Computed values

DFT-HSE06 predicts that Nb2IrPtSi2 (Pmc2_1) (1/1 superlattice) has a calculated band gap of 0.0 eV.
r2SCAN+rVV10 shifted to the HSE06 gap gives SbI2Cl (Imm2) a refractive index at long wavelengths of 2.56, an electronic permittivity of 6.55, a refractive index at 589 nm of 2.92, a birefringence at long wavelengths of 0.622, a birefringence at 589 nm of 0.862 and an onset of direct absorption at 1 per μm of 2.55 eV.